SevenNet-0 (machine-learned potential) gives Pd2NbCd (P4/mmm, No. 123) a unit cell volume (Z = 1) of 68.77 Å³. EAM (force field) predicts that Cu3Ag7 (C2/m, No. 12) has a unit cell volume of 315.3 Å³, a number of formula units Z of 2 and a volume per atom of 15.76 Å³. r2SCAN meta-GGA gives Am2FeBaS5 (I4/mcm, No. 140) a unit cell volume (36 atoms) of 826.2 Å³ and a volume per atom of 22.95 Å³. DFT (PBEsol) gives Ga2CuPdHf (I-4m2, No. 119) a unit cell volume of 156.7 Å³ and a number of formula units Z of 2. r²SCAN+rVV10 gives CsYRh2Te6 (P-31m) a unit cell volume (Z = 1) of 350.5 Å³. rigid-ion Morse (force field) predicts that SnTiMg4O8 (P-1, No. 2) has a unit cell volume (14 atoms) of 172.5 Å³. DFT (PBEsol) gives CdPbSe2 (R-3m, No. 166) a unit cell volume (hexagonal axes) of 301.2 Å³, a number of atoms in the cell of 12 and a volume per atom of 25.10 Å³. r²SCAN+D3(BJ) gives SnHfS4 (P3m1, No. 156) a unit cell volume of 136.4 Å³ and a number of formula units Z of 1. PET-MAD-S 1.6 (machine-learned potential) predicts that W2Ta (Fmmm, No. 69) has a unit cell volume (Z = 4) of 198.5 Å³. DFT (PBEsol) gives W2Nb3Si3 (P63/mcm, No. 193) a unit cell volume (16 atoms) of 244.1 Å³ and a volume per atom of 15.26 Å³. r2SCAN meta-GGA gives RuGaO4 (P21212, No. 18) a unit cell volume of 121.8 Å³, a number of atoms in the cell of 12 and a volume per atom of 10.15 Å³. DFT (PBEsol) predicts that Al3Rh (P63/mmc, No. 194) has a unit cell volume (8 atoms) of 121.0 Å³.